Calculated properties

[r2SCAN+rVV10] YbAuBi [P63mc]: ρλ figure of merit along the worst transport axis = 79.2 ×10⁻¹⁶ Ω m²
[r²SCAN] Y4RuZn [C2/c]: ρλ figure of merit along the worst transport axis = 35.3 ×10⁻¹⁶ Ω m², charge-current spin polarization P_j = -7 %
[r2SCAN+rVV10] FrAm2Cl8 [C2/m]: ρλ figure of merit along the worst transport axis = 188 ×10⁻¹⁶ Ω m², charge-current spin polarization P_j = 100 %
[r2SCAN+rVV10] Pt3Bi5Te [P2/m]: ρλ figure of merit along the worst transport axis = 29.3 ×10⁻¹⁶ Ω m²
[r²SCAN] La3Pd7As4 [C2/m]: ρλ figure of merit along the worst transport axis = 67.2 ×10⁻¹⁶ Ω m²
[r²SCAN] BaTiPt [P4/nmm]: ρλ figure of merit along the worst transport axis = 23.3 ×10⁻¹⁶ Ω m²
[r²SCAN] La4PdAu3 [Pmm2]: ρλ figure of merit along the worst transport axis = 17.3 ×10⁻¹⁶ Ω m²
[r²SCAN] Rh4BeSi2 [P4/mmm]: ρλ figure of merit along the worst transport axis = 10.7 ×10⁻¹⁶ Ω m²
[r²SCAN] AgAu2 [I41/amd]: ρλ figure of merit along the worst transport axis = 10.8 ×10⁻¹⁶ Ω m²
[r²SCAN] Ba6PdPtAg2 [P21/c]: ρλ figure of merit along the worst transport axis = 65.9 ×10⁻¹⁶ Ω m²
[r²SCAN] PdCu14Si [Amm2]: ρλ figure of merit along the worst transport axis = 11.7 ×10⁻¹⁶ Ω m²
[r²SCAN] V3GeN [Cmcm]: ρλ figure of merit along the worst transport axis = 13.2 ×10⁻¹⁶ Ω m²